DFT results

Mn₅Al₂C₃ in R3̄m | PET-OMat-S (machine-learned potential) (remark: without LO-TO splitting) | ω_max(Γ) 657 cm^-1
CsKNa₂TeSe in Pm | GW (G0W0@PBEsol) | calculated bandgap energy 3.16 eV